We ran r2SCAN on SrPtGaGe<sub>2</sub> (space group I-4m2) and found that its bandwidth of hyperbolic dispersion is 0.00 eV and its average interband dielectric loss factor ε″ over the 800–2500 nm band is 30.
We ran r2SCAN on Sr2CaYS4 (space group P2/m) and found that its bandwidth of hyperbolic dispersion is 0.00 eV and its average interband dielectric loss factor ε″ over the 800–2500 nm band is 0.63.
We ran r2SCAN on La<sub>2</sub>Cu<sub>3</sub>Ag (space group Fmmm) and found that its bandwidth of hyperbolic dispersion is 0.00 eV and its average interband dielectric loss factor ε″ over the 800–2500 nm band is 43.
When Y<sub>6</sub>PtCu<sub>5</sub> (space group Cmmm) is calculated with r2SCAN, the bandwidth of hyperbolic dispersion is 0.00 eV and the average interband dielectric loss factor ε″ over the 800–2500 nm band is 30.
When Mg2PtIn (space group P4/mmm) is calculated with r2SCAN, the bandwidth of hyperbolic dispersion is 0.00 eV and the average interband dielectric loss factor ε″ over the 800–2500 nm band is 49.
When Sc2PtAu (space group P4/mmm) is calculated with r2SCAN, the bandwidth of hyperbolic dispersion is 0.00 eV and the average interband dielectric loss factor ε″ over the 800–2500 nm band is 10.
When ZrPt<sub>2</sub>Zn<sub>3</sub> (space group P6/mmm) is calculated with r2SCAN, the bandwidth of hyperbolic dispersion is 0.00 eV and the average interband dielectric loss factor ε″ over the 800–2500 nm band is 23.
We ran r2SCAN on Ni<sub>3</sub>Sn (space group Pmmn) and found that its bandwidth of hyperbolic dispersion is 0.00 eV and its average interband dielectric loss factor ε″ over the 800–2500 nm band is 37.
When Ca<sub>4</sub>Mg<sub>2</sub>Zn<sub>3</sub> (space group C2/m) is calculated with r2SCAN, the bandwidth of hyperbolic dispersion is 0.00 eV and the average interband dielectric loss factor ε″ over the 800–2500 nm band is 36.
We ran r2SCAN on CeSi<sub>5</sub> (space group Immm) and found that its bandwidth of hyperbolic dispersion is 0.00 eV and its average interband dielectric loss factor ε″ over the 800–2500 nm band is 51.
We ran r2SCAN on La<sub>2</sub>YSn<sub>7</sub> (space group Cmmm) and found that its bandwidth of hyperbolic dispersion is 0.00 eV and its average interband dielectric loss factor ε″ over the 800–2500 nm band is 48.
When IrPd<sub>5</sub>Al<sub>6</sub> (space group Immm) is calculated with r2SCAN, the bandwidth of hyperbolic dispersion is 0.00 eV and the average interband dielectric loss factor ε″ over the 800–2500 nm band is 33.